YCsSeTe (R3m, no. 160) was studied in HSE06, where its calculated lowest direct bandgap equals 2.807 eV.
Within r2SCAN, AuPt2Rh (P4/mmm, no. 123) is found to have a ρλ figure of merit along the worst transport axis of 9.97 ×10⁻¹⁶ Ω m² and a transport spin polarization Pt of 9 %.
GaIn3Ba2 (Cm, no. 8) was studied in r2SCAN, where its B0 equals 35 GPa.
ZnAu4AgMg2 (P4/mmm, no. 123) was studied in r2SCAN, where its electric field gradient Vzz at Ag equals -2.06 ×10²¹ V/m², its asymmetry parameter η of the Ag EFG tensor equals 0.00, its electric field gradient Vzz at Zn equals 0.42 ×10²¹ V/m², its asymmetry parameter η of the Zn EFG tensor equals 0.00, its Zn quadrupolar coupling constant CQ (absolute value) equals 1.24 MHz and its highest Zn NQR frequency equals 0.373 MHz.
Li2TaNbO6 (P4mm) was studied in r2SCAN, where its NLO coefficient d_powder equals 9.51 pm/V, its maximum SHG coefficient d for parallel pump and harmonic polarizations equals 11.4 pm/V and its Miller δ equals 0.296 pm/V.
Valence-band holes in Ag2S3 (Fdd2, no. 43) was studied in HSE06+SOC, where its Seebeck coefficient S at T = 300 K and doping concentration 1e+18 cm⁻³ equals 431 μV/K, its Seebeck coefficient S at T = 300 K and doping concentration 1e+19 cm⁻³ equals 239 μV/K and its Seebeck coefficient S at T = 300 K and doping concentration 1e+20 cm⁻³ equals 85 μV/K.
Mn at an interstitial site (Mn_i) in Si was studied in r2SCAN with HSE06 band edges, where its (+/0) level relative to the valence band maximum equals 0.75 eV and its (+/0) level's depth below the conduction band minimum equals 0.39 eV. As measured, Si (Fd-3m) has a defect level above the valence band of 0.75 eV (for Mn, donor (0/+), interstitial) and a defect level below the conduction band of 0.42 eV (for Mn, donor 0/+, interstitial).
Within r2SCAN, Pd2CoLa8 (C2/m, no. 12) is found to have a ρλ figure of merit along the worst transport axis of 39.1 ×10⁻¹⁶ Ω m² and a transport spin polarization Pt of 16 %.
Within r2SCAN with HSE06 band edges, a La-for-Sr substitution (La_Sr) in GaCuSr2O3S (P4/nmm, no. 129) (2c site (0.25, 0.25, 0.18), most favorable growth conditions for this defect) is found to have a ΔEf(q = +1) with the Fermi energy at the VBM of -0.15 eV and a ΔEf(q = 0) with the Fermi energy at the VBM of 1.90 eV.
Within PET-OMat-S+D3(BJ) (machine-learned potential), 1T-ZrS2 is found to have an atomic volume of 22 Å³ per atom.
Within r2SCAN+rVV10, amorphous Ge35Te34S31 (remark: a learned potential made the glass) is found to have a high-frequency relative permittivity (ε∞) of 10.1 and an ε(0) of 17.1.
WSc2 (P4/nmm, no. 129) was studied in r2SCAN (remark: the magnetic order is undecided), where its maximum local moment m_max equals 0.61 Bohr magnetons, its magnetisation μ0M equals 0.29 T, its spin polarization ratio at the Fermi energy (absolute value) equals 27 % and its E(lowest non-FM order) − E(FM) equals 0.0 meV per magnetic atom.
AlZnMn4C2 (P-6m2, no. 187) was studied in r2SCAN, where its interband contribution to ε2 at 0.5 eV equals 29, its interband contribution to ε2 at 0.75 eV equals 83, its interband contribution to ε2 at 1 eV equals 37, its interband contribution to ε2 at 1.25 eV equals 29, its interband contribution to ε2 at 1.5 eV equals 22 and its interband contribution to ε2 at 2 eV equals 20.
Within r2SCAN, AlGa7Ba2 (P-4m2, no. 115) is found to have a plasma frequency ωp of 3.59 eV, a r.m.s. Fermi speed of 7.11 ×10⁵ m/s, a product of resistivity and mean free path of 29.6 ×10⁻¹⁶ Ω m², a minimum plasma frequency of 2.35 eV, a maximum plasma frequency of 4.06 eV and a ρ0λ along the best axis of 24.0 ×10⁻¹⁶ Ω m².
Within r2SCAN, Fe3Mn (P-6m2, no. 187) is found to have an occupation n_3d per Mn atom of 5.7, a band center ε_3d − EF of occupied Mn states of -2.44 eV, an occupation n_3d per Fe atom of 6.7 and a band center ε_3d − EF of occupied Fe states of -2.78 eV.
Within r2SCAN+rVV10, MnBa2Te2F2 (P-4m2, no. 115) is found to have an occupation n_5p per Te atom of 5.2, a mean energy of the filled tellurium 5p states measured from the valence band edge of -1.52 eV, an occupation n_2p per F atom of 5.7 and a mean energy of the filled fluorine 2p states measured from the valence band edge of -5.03 eV.
Within r2SCAN+rVV10, HgYRbI6 (P312, no. 149) is found to have an electric field gradient Vzz at Rb of -0.65 ×10²¹ V/m², an asymmetry parameter η of the Rb EFG tensor of 0.00, a Rb quadrupolar coupling constant CQ (absolute value) of 2.11 MHz, a highest Rb NQR frequency of 1.05 MHz, an electric field gradient Vzz at Y of -0.46 ×10²¹ V/m² and an asymmetry parameter η of the Y EFG tensor of 0.00.
VGaO4 (I-4, no. 82) was studied in MACE-MPA-0+D3(BJ) (machine-learned potential) (remark: without LO-TO splitting), where its ω_max(Γ) equals 900 cm-1.
In2RhY (Cmcm, no. 63) was studied in r2SCAN, where its B0 equals 96 GPa.
CoFe2F8 (I-42m) was studied in HSE06, where its calculated minimum direct energy gap equals 3.35 eV.
Within HSE06, Mg on Ga's site in LiGaSi2O6 (C2/c) (remark: further charges may be stable; The perfect crystal gains by a distortion that a defect or a carrier set off in another calculation, so it is probably unstable at 0 K, and these numbers are for the undistorted form) is found to have a (0/-) level relative to the valence band maximum of 0.96 eV and a (0/-) level's depth below the conduction band minimum of 5.56 eV.
Hf4SnC2Bi (P-6m2) was studied in r2SCAN, where its band center ε_2p − EF of occupied C states equals -4.01 eV, its occupation n_6s per Bi atom equals 1.7, its band center ε_6s − EF of occupied Bi states equals -11.92 eV, its occupation n_6p per Bi atom equals 3.4 and its band center ε_6p − EF of occupied Bi states equals -3.90 eV.
Within r2SCAN, GdLu(PO4)2 (I-4m2) is found to have a magnetisation μ0M of 0.57 T.
SnMg30CaO32 (P4/mmm, no. 123) was studied in r2SCAN, where its E_hull equals 83 meV/atom, its cohesive energy Ec equals 5.16 eV/atom, its density equals 3.73 g/cm3 and its formation energy per atom including spin-orbit coupling equals -2.853 eV/atom.